DFT results

1. rhombohedral V3MoO6 (vanadium molybdenum oxide) (space group R3, No. 146): HSE06 (remark: doubtful) calculated electronic band gap 0.70 eV
2. tetragonal DyCuAs2 (dysprosium copper arsenide) (space group P4/nmm, No. 129): r²SCAN optical dielectric constant (real part, 633 nm) 2.3, imaginary dielectric function ε_2(633 nm) 12
3. BaLaMg2In2 (space group P-3m1): r²SCAN electric field gradient V_zz at In 8.48 ×10²¹ V/m², η of the EFG at In 0.00, size of the In NMR quadrupolar coupling C_Q 158 MHz, highest nuclear quadrupole resonance frequency of indium 26.4 MHz
4. (101)-oriented tetragonal intermetallic CoGa5 surface (space group I4/mcm, No. 140), terminated by 3 Ga, with Ga beneath: r²SCAN vacuum work function 4.22 eV
5. orthorhombic Lu(SeO3)Cl (space group Pnma, No. 62): r²SCAN E_form -2.19 eV/atom
6. tetragonal Zn2SnO4 (zinc tin oxide) (space group I-42d, No. 122): r²SCAN maximum zone-centre phonon frequency ω_max of the modelled cell 675.4 cm-1
7. monoclinic Ag2HgSnSe3S (space group Cm, No. 8), 119Sn Mössbauer spectrum: r²SCAN+rVV10 Sn isomer shift relative to CaSnO3 or SnO2 1.65 mm/s, electric quadrupole splitting at the tin nucleus -0.16 mm/s, electric field gradient V_zz at Sn 1.68 ×10²¹ V/m², η of the EFG at Sn 0.88
8. tetragonal intermetallic Sr2Pd4Ga3Bi (space group P-4m2, No. 115): r²SCAN occupation n_6s per Bi atom 1.7, occupied Bi 6s band centre relative to E_F -11.32 eV, occupation n_6p per Bi atom 3.5, occupied Bi 6p band centre relative to E_F -3.26 eV
9. orthorhombic intermetallic ZnGa4Al5 (space group Pmmm, No. 47): r²SCAN shear modulus μ 15.8 GPa, Young's modulus E 44.2 GPa, ν 0.40, calculated density 4.89 g/cm³, bulk modulus (K) 75.8 GPa, universal anisotropy 0.25
10. tetragonal intermetallic Zr4CoAg (space group P4/mcc, No. 124), Hf on the Zr site, sublattice concentration 1/16: r²SCAN (remark: doubtful: the cells may differ in a second way, such as a distortion that only some of them made, so their differences needn't come from the stated change) length of lattice vector a 6.623 Å, lattice parameter c 5.430 Å, mean distance between the dopant and its 2 nearest neighbours 2.608 Å, change in average atomic volume -0.220 %
11. monoclinic intermetallic Ca3Cu2Ga4 (space group C2/m, No. 12): r²SCAN Bader volume averaged over Ca sites 14.5 Å³, Bader volume averaged over Cu sites 20.5 Å³, Bader volume averaged over Ga sites 25.7 Å³
12. triclinic TaSeO5 (space group P1, No. 1): r²SCAN (remark: signs depend on the cell's orientation) r12 -0.87 pm/V, r63 -0.60 pm/V, r41 0.59 pm/V, r42 0.53 pm/V, r23 -0.45 pm/V, r33 0.44 pm/V